Simulation summary

Q: What does rev-vdW-DF2 give for rhombohedral InGa$_{3}$AlAs$_{5}$ [R3m]?
A: The unit cell volume (hexagonal axes, 30 atoms) is 748.0 Å³.

Q: What does PET-MAD-S 1.6 (machine-learned potential) give for Hf2CoN [Cmcm]?
A: The unit cell volume is 219.7 Å³ and the number of formula units Z is 4.

Q: What does MACE-MPA-0 (machine-learned potential) give for orthorhombic Ti$_{2}$Ni$_{2}$GeSi [Pmn2$_{1}$]?
A: The unit cell volume is 164.4 Å³, the number of formula units Z is 2 and the volume per atom is 13.70 Å³.

Task: estimate the HSE06 hybrid DFT result for orthorhombic BiGaO$_{4}$ [Cmmm].
Answer: unit cell volume 139.6 Å³ and number of atoms in the cell 12